Calculated properties

According to MACE-MPA-0 (a learned potential that was trained on PBE), at its own relaxed structure and not DFT's, PrH2 (Fm-3m) has a volume of the conventional unit cell (Z = 4) of 169.6 Å³.